AgAsCuO4 [I-4, #82] was studied in LDA+U, where its conventional cell volume equals 179.6 Å³ and its number of formula units Z equals 2.

Within r2SCAN meta-GGA, Al2As3Ga2Sb [Cmm2, #35] is found to have a unit-cell volume (16 atoms) of 389.6 Å³.

Within BEEF-vdW, CdHf3N4 [Pm-3m, #221] is found to have a conventional cell volume of 97.17 Å³ and a number of atoms in the cell of 8.

VSbO5 [P21/c] was studied in r2SCAN meta-GGA, where its unit-cell volume equals 304.4 Å³ and its number of formula units Z equals 4.

Within r2SCAN meta-GGA, thallium trichloride [Fddd, #70] is found to have a cell volume of 1908 Å³, a number of atoms in the cell of 64 and a volume per atom of 29.82 Å³.

CGeSi [C2/m, #12] was studied in r2SCAN meta-GGA, where its volume of the conventional unit cell (12 atoms) equals 171.9 Å³.

Within DFT (PBEsol), HgMgPb2Te4 [P2/m, #10] is found to have a cell volume of 239.2 Å³ and a number of formula units Z of 1.

Within DFT (PBEsol), GeSY [I4/mmm, #139] is found to have a cell volume V (12 atoms) of 242.7 Å³.

Within HSE06 hybrid DFT, Al3Ru4Zr [P4/mmm, #123] is found to have a conventional cell volume of 113.3 Å³ and a number of formula units Z of 1.

Within vdW-DF3-opt2, GaHgSTe [P-3m1, #164] is found to have a cell volume of 203.4 Å³ and a number of formula units Z of 2.

B2Gd2V [Pnma, #62] was studied in PBE+U, where its volume of the conventional unit cell (20 atoms) equals 381.8 Å³.

Within r2SCAN meta-GGA, Cd2SSe [R-3m, #166] is found to have a unit-cell volume (hexagonal axes) of 260.1 Å³, a number of formula units Z of 3 and a volume per atom of 21.67 Å³.

Within HSE06 hybrid DFT, Zr3PdAu5Al3 [Imm2] is found to have a volume of the unit cell (Z = 2) of 426.7 Å³.

Within r2SCAN+rVV10, Cs2GdS4Y [P-3m1, #164] is found to have a unit cell volume of 231.2 Å³, a number of atoms in the cell of 8 and a volume per atom of 28.90 Å³.

Within r2SCAN+U, Na3Li3Cu5F21 [P321] is found to have a unit cell volume of 400.3 Å³ and a number of formula units Z of 1.

Within r2SCAN meta-GGA, CdPb2SnTe4 [P4/mmm, #123] is found to have a unit cell volume (Z = 1) of 261.2 Å³.